Compound; Symmetry; System; Theory; Remark; Result
Ti2W2C3; R3m; -; MS1; -; density of states within about 0.4 eV of the Fermi level 0.415 states/eV per atom
La3Bi2Se; Immm; -; r2SCAN+rVV10; -; "interband ε2 (0.5 eV) 4.4; interband ε2 (0.75 eV) 1.1; interband ε2 (1 eV) 0.63; interband ε2 (1.25 eV) 1.5; interband ε2 (1.5 eV) 4.7; interband ε2 (2 eV) 8.3"
Hf3PbC2; P6_3/mmc; -; PET-MAD-S 1.6 (machine-learned potential); -; energy of formation -0.90 eV/atom
Mn2Au6In; C2/m; -; DFT (r2SCAN); -; "field gradient Vzz (Mn) -1.33 ×10²¹ V/m²; field gradient's asymmetry (Mn) 0.48; quadrupole coupling size (Mn) 10.7 MHz; highest NQR line (Mn) 3.07 MHz; field gradient Vzz (In) -4.71 ×10²¹ V/m²; field gradient's asymmetry (In) 0.52"
Rb3Y2US6; C2/m; -; r2SCAN+rVV10; -; "effective density of valence states at 300 K 4.4e+20 per cm³; distance to the next valence band of its spin 0.00 eV; distance to the valence top of the other spin 2.62 eV"
Ba6OSe3S2; C2/m; -; r2SCAN+rVV10; -; "hole mass (at 7° from the normal to the bc plane) 0.72 m_e; hole mass (along b) 1.2 m_e; hole mass (at 7° from c) 1.5 m_e"
Rh2CuZn; C2/m; -; DFT (r2SCAN); -; "states at the Fermi level per eV per atom of its element (Rh 4d) 1.30; states at the Fermi level per eV per atom of its element (Cu 3d) 0.32; states at the Fermi level per eV per atom of its element (Zn 3d) 0.023"
a-Sb–Te (13 at.% Sb and 87 at.% Te); -; -; r2SCAN+rVV10; "a learned potential made the glass; this method failed its lab check; its conductivities tend to be low"; "Allen-Feldman thermal conductivity (100 K) 0.141 W/(m K); Allen-Feldman thermal conductivity (150 K) 0.147 W/(m K); Allen-Feldman thermal conductivity (200 K) 0.148 W/(m K); Allen-Feldman thermal conductivity (250 K) 0.149 W/(m K); Allen-Feldman thermal conductivity (400 K) 0.150 W/(m K); Allen-Feldman thermal conductivity (500 K) 0.151 W/(m K)"
TiRuGe (011); Ima2; 2 Ru termination above 2 Ge and Ti; DFT (r2SCAN); -; work function 4.27 eV
Rh2Pt5Cu2; C2/m; -; hybrid DFT (HSE06); -; calculated band gap 0.00 eV
SbNbO4; Cmc21; -0.8% biaxial strain in the (001) plane; PET-MAD-S 1.6+D3(BJ) (machine-learned potential); -; lowest optical phonon at the zone centre (negative if imaginary) 59.72 cm⁻¹
K2Au2PaTe4; C2/m; -; r2SCAN+rVV10; -; "field gradient Vzz (K) 0.119 ×10²¹ V/m²; field gradient's asymmetry (K) 0.85; quadrupole coupling size (K) 0.174 MHz; highest NQR line (K) 0.097 MHz"